First-principles data

β-antimony tritelluride | LDA | volume of the unit cell 621.8 Å³ | number of formula units Z 4
B2 CoFe (Pm-3m) | MACE-MPA-0 (machine-learned potential) | cell volume 23.32 Å³ | number of formula units Z 1
hexagonal TaW3C2 (P63/mmc, No. 194) | PBEsol | unit cell volume (Z = 2) 152.8 Å³
cubic palladium monotelluride (Fm-3m, No. 225) | PBEsol | unit cell volume 166.9 Å³ | number of formula units Z 4
rhombohedral Hg2Zn5S5Se2 (R3m, No. 160) | Stillinger-Weber (force field) | volume of the conventional unit cell (hexagonal axes) 930.2 Å³ | number of atoms in the cell 42
rhombohedral ScSb3S6 (R-3, No. 148) | r²SCAN | unit cell volume (hexagonal axes) 1584 Å³ | number of atoms in the cell 60 | volume per atom 26.40 Å³
tetragonal VZrCSi (P4/mmm, No. 123) | MACE-MPA-0 (machine-learned potential) | unit cell volume 55.70 Å³ | number of formula units Z 1 | volume per atom 13.93 Å³
monoclinic Pt5Ge2 (C2/c, No. 15) | r²SCAN | volume of the conventional unit cell (28 atoms) 454.2 Å³
trigonal PrMn2As3O12 (P3, No. 143) | r²SCAN | unit cell volume 202.0 Å³ | number of formula units Z 1
Mg15ZnO16 (Im-3m) | r2SCAN+rVV10 | volume of the conventional unit cell 592.6 Å³ | number of formula units Z 2 | volume per atom 9.260 Å³
Nb2Pd (C2/m) | r²SCAN | unit cell volume 100.7 Å³ | number of atoms in the cell 6 | volume per atom 16.78 Å³
InAl3P2Sb2 (Cmm2) | PBEsol | unit cell volume (16 atoms) 409.9 Å³